Computed values

- rutile-type ruthenium oxide: vdW-DF2 conventional cell volume 68.37 Å³, number of atoms in the cell 6
- Ba<sub>6</sub>As<sub>2</sub>IBr<sub>3</sub> (space group No. 12): r2SCAN+rVV10 conventional cell volume 904.1 Å³, number of formula units Z 2
- ThSrNa<sub>2</sub>O<sub>4</sub> (space group No. 10): r²SCAN conventional cell volume 126.8 Å³, number of formula units Z 1
- Cs2RbLaCl6 (space group C2/m): r2SCAN+rVV10 conventional cell volume 749.8 Å³, number of formula units Z 2
- Au<sub>10</sub>Mg (space group No. 12): r²SCAN conventional cell volume (22 atoms) 383.9 Å³
- corundum-type rhodium sesquioxide: GGA-PBE conventional cell volume (hexagonal axes) 326.8 Å³, number of atoms in the cell 30, volume per atom 10.89 Å³
- Sn<sub>2</sub>Si<sub>3</sub>CGe<sub>4</sub> (space group No. 160): GGA-PBEsol conventional cell volume (hexagonal axes, 30 atoms) 649.9 Å³
- TiRu5 (space group Cmmm): HSE06 conventional cell volume 165.5 Å³, number of atoms in the cell 12
- TlSr (space group No. 221): MACE-MPA-0 (machine-learned potential) conventional cell volume (Z = 1) 69.89 Å³, volume per atom 34.94 Å³
- eta-Ti3N2 (space group R-3m): GGA-PBEsol conventional cell volume (hexagonal axes, 15 atoms) 164.0 Å³
- TlGaTeSe (space group Ima2): GGA-PBEsol conventional cell volume (Z = 4) 440.4 Å³
- SrGa2O(BO3)2 (space group R-3c): r²SCAN conventional cell volume (hexagonal axes, 72 atoms) 1055 Å³
- Al<sub>2</sub>VNb<sub>5</sub> (space group No. 139): GGA-PBEsol conventional cell volume (16 atoms) 263.9 Å³
- MnTl<sub>2</sub>GeTe<sub>4</sub> (space group No. 121): MACE-MPA-0 (machine-learned potential) conventional cell volume (16 atoms) 527.5 Å³, volume per atom 32.97 Å³
- LiGeBO<sub>4</sub> (space group No. 82): r²SCAN conventional cell volume (14 atoms) 139.6 Å³
- NbPtSe4 (space group P2/m): PBE+D3(BJ) conventional cell volume (Z = 1) 128.2 Å³
- Pd<sub>4</sub>BaSi<sub>4</sub> (space group No. 87): r²SCAN conventional cell volume (18 atoms) 335.9 Å³
- InCu<sub>4</sub>Au (space group No. 156): r2SCAN+SOC conventional cell volume 87.61 Å³, number of atoms in the cell 6
- InRuY<sub>2</sub> (space group No. 123): r²SCAN conventional cell volume (Z = 1) 92.72 Å³
- Sn<sub>4</sub>TeS<sub>3</sub> (space group No. 6): r2SCAN+rVV10 conventional cell volume 214.2 Å³, number of formula units Z 1, volume per atom 26.77 Å³
- AlB2N2As (space group P3m1): rSCAN conventional cell volume (6 atoms) 60.15 Å³
- Hg<sub>3</sub>CdS<sub>3</sub>Se (space group No. 160): SevenNet-0 (machine-learned potential) conventional cell volume (hexagonal axes) 535.7 Å³, number of formula units Z 3, volume per atom 22.32 Å³
- Cu8SiGe3 (space group I4mm): GGA-PBEsol conventional cell volume 318.3 Å³, number of formula units Z 2
- MoTi<sub>2</sub>Si (space group No. 131): PET-OMAD-S (machine-learned potential) conventional cell volume (Z = 2) 116.5 Å³, volume per atom 14.56 Å³
- Ni<sub>2</sub>CoCr (space group No. 123): PET-OMat-S (machine-learned potential) conventional cell volume 43.67 Å³, number of atoms in the cell 4
- Sn<sub>7</sub>Ir<sub>5</sub> (space group No. 107): r²SCAN conventional cell volume (Z = 2) 477.3 Å³, volume per atom 19.89 Å³
- AlAu<sub>4</sub>U (space group No. 216): r²SCAN conventional cell volume (24 atoms) 480.7 Å³, volume per atom 20.03 Å³
- InZn<sub>5</sub>Pd<sub>6</sub> (space group No. 65): r²SCAN conventional cell volume (Z = 2) 348.7 Å³, volume per atom 14.53 Å³
- WFeO<sub>4</sub>Br (space group No. 44): r2SCAN+U+rVV10 conventional cell volume 256.3 Å³, number of atoms in the cell 14
- CdGeO3 perovskite (space group Pnma): r²SCAN conventional cell volume 205.4 Å³, number of atoms in the cell 20, volume per atom 10.27 Å³
- GaIn<sub>2</sub>P<sub>2</sub>Sb (space group No. 8): HSE06 conventional cell volume (12 atoms) 318.1 Å³, volume per atom 26.51 Å³
- CoMg<sub>2</sub>H<sub>6</sub> (space group No. 186): r²SCAN conventional cell volume 131.9 Å³, number of formula units Z 2, volume per atom 7.330 Å³